Calculations on Zn2CoSi (space group P2_1) with r²SCAN yield a cell volume of 606.2 Å³ and a number of atoms in the cell of 48. Calculations on BaOsF6 (space group R-3m) with r²SCANh yield a unit cell volume (hexagonal axes) of 353.0 Å³ and a number of atoms in the cell of 24. With SevenNet-0 (machine-learned potential), we obtain for AlGaSb2 (space group R3m) a volume of the conventional unit cell (hexagonal axes) of 362.5 Å³ and a number of atoms in the cell of 12. Calculations on PtBaSb (space group I4_1md) with r²SCAN+rVV10 yield a volume of the conventional unit cell of 344.2 Å³ and a number of formula units Z of 4. Calculations on GaNiSrGe2 (space group I4mm) with MACE-MPA-0 (machine-learned potential) yield a volume of the conventional unit cell of 195.5 Å³ and a number of formula units Z of 2. With PBE, we obtain for Al7Au3Lu (space group R-3c) a unit-cell volume (hexagonal axes, 66 atoms) of 1188 Å³. With r²SCAN, we obtain for Ag4Ba2O3 (space group Cmcm) a volume of the unit cell (Z = 8) of 1314 Å³. Calculations on PdTi (space group P4/mmm) with HSE06 yield a cell volume V (Z = 1) of 31.16 Å³. Calculations on double perovskite IrCoSr2O6 (space group C2/m) with r²SCAN+U yield a unit cell volume of 246.4 Å³ and a number of formula units Z of 2. With r²SCAN+U, we obtain for MnLuF7 (space group P2_1/m) a volume of the unit cell of 238.3 Å³ and a number of formula units Z of 2. With RPBE, we obtain for IrMn3 (space group P6_3/mmc) a cell volume V of 94.68 Å³, a number of atoms in the cell of 8 and a volume per atom of 11.84 Å³. Calculations on Sn3Ge (space group Fm-3m) with LDA yield a volume of the conventional unit cell (16 atoms) of 375.6 Å³.